Simulation summary

DFT-r2SCAN run on AuPdRhTi (Pmmm) finished: ⟨ε2^inter⟩ (800–2500 nm) = 30
DFT-r2SCAN run on SnIr₂Ca₂ (C2/c) finished: ⟨ε2^inter⟩ (800–2500 nm) = 24
DFT-r2SCAN run on RuScGe (P6̄2m) finished: ⟨ε2^inter⟩ (800–2500 nm) = 19
DFT-r2SCAN run on Mn₃LaGe₂ (P6₃/mmc) finished: ⟨ε2^inter⟩ (800–2500 nm) = 23
DFT-r2SCAN run on AlAu₂Cu₃ (Cmmm) finished: ⟨ε2^inter⟩ (800–2500 nm) = 35
DFT-r2SCAN run on Ba2SnGe3 (Fmmm) finished: ⟨ε2^inter⟩ (800–2500 nm) = 23
DFT-r2SCAN run on Sr3Ni2P3 (Cmcm) finished: ⟨ε2^inter⟩ (800–2500 nm) = 12
DFT-r2SCAN run on CuPd₆Ta (P4/mmm) finished: ⟨ε2^inter⟩ (800–2500 nm) = 24
DFT-r2SCAN run on Sc4SbAs2Se (P2/m) finished: ⟨ε2^inter⟩ (800–2500 nm) = 6.2
r2SCAN+rVV10 run on Ag₂Te₃ (R3̄m) finished: ⟨ε2^inter⟩ (800–2500 nm) = 54
DFT-r2SCAN run on Al₉Rh₃Ca₂ (Cmcm) finished: ⟨ε2^inter⟩ (800–2500 nm) = 31
DFT-r2SCAN run on InNb₃C (Cmcm) finished: ⟨ε2^inter⟩ (800–2500 nm) = 36
DFT-r2SCAN run on Ga₂PtTi₂ (P4/mbm) finished: ⟨ε2^inter⟩ (800–2500 nm) = 29
DFT-r2SCAN run on Ru₃CrV₄ (Pmmm) finished: ⟨ε2^inter⟩ (800–2500 nm) = 36
DFT-r2SCAN run on Ti2NiIr (Fmmm) finished: ⟨ε2^inter⟩ (800–2500 nm) = 32
DFT-r2SCAN run on Nb4SiSb2 (I4/mcm) finished: ⟨ε2^inter⟩ (800–2500 nm) = 27
DFT-r2SCAN run on Au₇Cu₅Sr (Imm2) finished: ⟨ε2^inter⟩ (800–2500 nm) = 53
DFT-r2SCAN run on Sn₃AlIr₄La₂ (P4̄m2) finished: ⟨ε2^inter⟩ (800–2500 nm) = 31
DFT-r2SCAN run on Rh₂Hf₃Si₃ (Cmcm) finished: ⟨ε2^inter⟩ (800–2500 nm) = 24
DFT-r2SCAN run on BiSnCoLa₄ (Cmcm) finished: ⟨ε2^inter⟩ (800–2500 nm) = 22
DFT-r2SCAN run on Al₄Ga₃CuBa₂ (P4̄m2) finished: ⟨ε2^inter⟩ (800–2500 nm) = 30
DFT-r2SCAN run on Au₆Hf₂Mg (C2/m) finished: ⟨ε2^inter⟩ (800–2500 nm) = 26
DFT-r2SCAN run on Sc6Ge2Te3Se (C2/m) finished: ⟨ε2^inter⟩ (800–2500 nm) = 7.1
DFT-r2SCAN run on GaNb₄Ge (P4/mcc) finished: ⟨ε2^inter⟩ (800–2500 nm) = 38
DFT-r2SCAN run on TaPdAu (Imm2) finished: ⟨ε2^inter⟩ (800–2500 nm) = 21
DFT-r2SCAN run on RuScP (Pnma) finished: ⟨ε2^inter⟩ (800–2500 nm) = 25
DFT-r2SCAN run on CuZrSi (I4/mmm) finished: ⟨ε2^inter⟩ (800–2500 nm) = 17
DFT-r2SCAN run on Co7Rh (P-6m2) finished: ⟨ε2^inter⟩ (800–2500 nm) = 36
DFT-r2SCAN run on RhPdAl4 (C2/m) finished: ⟨ε2^inter⟩ (800–2500 nm) = 17
r2SCAN+rVV10 run on Sc₄SbTe₃ (Cmmm) finished: ⟨ε2^inter⟩ (800–2500 nm) = 6.1
DFT-r2SCAN run on WNi4Pd3 (I4/mmm) finished: ⟨ε2^inter⟩ (800–2500 nm) = 75
DFT-r2SCAN run on Ru₆WSc₅ (Cmmm) finished: ⟨ε2^inter⟩ (800–2500 nm) = 17